formula  symmetry  method  real part of the dielectric constant at a wavelength of 633 nm  imaginary part of the dielectric function at 633 nm
YHf2Ir3  P4/mmm  r²SCAN  -2.2  19
Y2Au2Sn  P4/mbm  r²SCAN  -1.1  24